Simulation summary

DFT (LDA) predicts that tetragonal Al4 Rh1 Sc1 Sn1 in P4/mmm has a unit cell volume (7 atoms) of 120.7 Å³. r2SCAN+U gives rhombohedral Cr2 O12 P3 in R$\bar{3}$ a unit cell volume (hexagonal axes) of 1254 Å³ and a number of formula units Z of 6. DFT-PBE gives FeCo7 in Fmmm a unit cell volume of 352.7 Å³ and a number of atoms in the cell of 32. PET-OMat-S (machine-learned potential) gives TiTaNb2Ir8 in R3m a unit cell volume (hexagonal axes, Z = 3) of 587.6 Å³.